Computed values

At the r2SCAN meta-GGA level, La4Ir7Ge6 in Im-3m shows a states at Fermi level with spin-orbit coupling of 0.42 per eV per atom.